Formula & Space group & Functional & Total magnetic moment [μB/formula unit] \\
\hline
ZnReF6 & R-3 & DFT (r2SCAN) & 0.00 \\
Ag1 Ga3 Mg6 & P2$_1$/m, no. 11 & DFT (r2SCAN) & 0.00 \\